Ir$_{3}$Sn$_{3}$Th$_{2}$Zr (Amm2, no. 38) was studied in PBEsol, where its unit-cell volume equals 380.0 Å³, its number of formula units Z equals 2 and its volume per atom equals 21.11 Å³.
Within r2SCAN+D3(BJ), AgInO2 (P4/mmm) is found to have a cell volume V of 57.23 Å³ and a number of formula units Z of 1.
Within PBEsol, Ti2TaNb8 (C2/m) is found to have a unit cell volume (Z = 2) of 381.2 Å³.
Within r2SCAN, K$_{2}$O$_{7}$S$_{2}$ (P1, no. 1) is found to have a cell volume of 178.2 Å³ and a number of atoms in the cell of 11.
AcO$_{6}$RhSb (P$\bar{3}$1c, no. 163) was studied in r2SCAN, where its unit cell volume equals 259.4 Å³ and its number of formula units Z equals 2.
Within SevenNet-0 (machine-learned potential), NaCl-type AsSn is found to have a cell volume V of 198.0 Å³, a number of atoms in the cell of 8 and a volume per atom of 24.75 Å³.
Os2ZrSn (Fm-3m) was studied in r2SCAN, where its volume of the unit cell equals 271.4 Å³ and its number of atoms in the cell equals 16.
Within r2SCANh, Cd$_{7}$CuInMg$_{23}$O$_{32}$ (Cm, no. 8) is found to have a unit cell volume of 1623 Å³ and a number of atoms in the cell of 128.
Within r2SCAN+U, NiGeRuO5 (P-1) is found to have a unit cell volume of 353.3 Å³, a number of formula units Z of 4 and a volume per atom of 11.04 Å³.
Mo$_{3}$S$_{2}$Se$_{6}$Sn (P3m1, no. 156) was studied in GFN1-xTB (tight binding) (remark: doubtful: it relaxed to a cell whose proportions differ from the given one's by over 8%), where its volume of the unit cell equals 231.2 Å³ and its number of atoms in the cell equals 12.
La$_{3}$Ni$_{2}$Si$_{3}$ (Cmcm, no. 63) was studied in r2SCAN+rVV10, where its conventional cell volume equals 693.7 Å³ and its number of formula units Z equals 4.
Within HSE06, PbSeSnTe$_{3}$Zn$_{2}$ (Pm, no. 6) is found to have a volume of the unit cell (8 atoms) of 251.3 Å³ and a volume per atom of 31.41 Å³.